Computed values

When the (110) surface of NaAgO [I4/mmm] is calculated with the study of adsorption in HSE06+D4 (starting from r²SCAN's structures), the CO adsorption energy (HSE06+D4) is -1.09 eV.